formula, symmetry, case, theory, remark, result
Hg3SSe2, P3m1, "-2.4% uniaxial strain along [11-20], other dimensions held", PET-MAD-S 1.6 (machine-learned potential), -, lowest optical phonon frequency at Γ (imaginary shown as negative) 14.97 cm^-1
TaCo2Al, Fm-3m, -0.75% uniaxial strain along [110], DFT-r2SCAN, -, lowest optical phonon frequency at Γ (imaginary shown as negative) 203.1 cm^-1
SrCa2S3, P-3m1, -, DFT-PBEsol, -, lowest optical phonon frequency at Γ (imaginary shown as negative) 105.8 cm^-1; mean electronic dielectric constant ε∞ 5.110; direction-averaged CLTE at room temperature 13.36 ppm/K; CTE perpendicular to c at room temperature 13.42 ppm/K; linear thermal expansion coefficient parallel to the c axis at room temperature 13.24 ppm/K; mode-averaged Grüneisen parameter at room temperature 1.445
SrMgMnPt2, No. 119, -, PET-OMat-S (machine-learned potential), not the ground state, lowest optical phonon frequency at Γ (imaginary shown as negative) 86.25 cm^-1
LaZr2Ir2, No. 139, at 1 GPa, DFT-r2SCAN, -, lowest optical phonon frequency at Γ (imaginary shown as negative) 74.86 cm^-1
In3AlAs2Sb2, Cmm2, "+1% uniaxial strain along [010], other dimensions held", DFT-HSE06, -, lowest optical phonon frequency at Γ (imaginary shown as negative) 48.58 cm^-1
Ca2V2O7, C2/m, -, PET-MAD-S 1.6+D3(BJ) (machine-learned potential), -, "lowest optical phonon frequency at Γ (imaginary shown as negative) 117.6 cm^-1; orientation-averaged phonon thermal conductivity at room temperature 3.530 W m⁻¹ K⁻¹; isotopically pure lattice thermal conductivity κ_pure at room temperature, averaged over x, y and z 3.537 W m⁻¹ K⁻¹"
ramsdellite titanium dioxide, -, at 10 GPa, GFN1-xTB (tight binding), -, lowest optical phonon frequency at Γ (imaginary shown as negative) 98.63 cm^-1
KCuTe, No. 187, -, DFT-PBEsol, -, lowest optical phonon frequency at Γ (imaginary shown as negative) 90.82 cm^-1
ordered PbS0.4Se0.6, No. 139, -, PET-OMAD-S (machine-learned potential), -, lowest optical phonon frequency at Γ (imaginary shown as negative) 13.72 cm^-1
zinc selenide, No. 194, -, DFT-PBEsol, -, lowest optical phonon frequency at Γ (imaginary shown as negative) 51.50 cm^-1
γ′-Ni3Al, Pm-3m, -, optB86b-vdW, -, lowest optical phonon frequency at Γ (imaginary shown as negative) 203.1 cm^-1
Ga3AlP2Sb2, P3m1, +1% uniaxial strain along [11-20], PET-OMat-S (machine-learned potential), -, lowest optical phonon frequency at Γ (imaginary shown as negative) 38.03 cm^-1
GaAl2BN4, No. 156, -, PET-OMAD-S (machine-learned potential), -, lowest optical phonon frequency at Γ (imaginary shown as negative) 125.9 cm^-1
Na2LaTlI6, R3, at 1 GPa, DFT-PBEsol, -, lowest optical phonon frequency at Γ (imaginary shown as negative) 22.46 cm^-1; mean electronic dielectric constant ε∞ 4.470; zero-frequency electronic refractive index (directional average) 2.114; birefringence n∥ − n⊥ relative to the optic axis 0.003
ordered Ga0.5Al0.5BAs2, No. 8, on the lattice of GaAlB2P4, DFT-r2SCAN, -, lowest optical phonon frequency at Γ (imaginary shown as negative) 56.63 cm^-1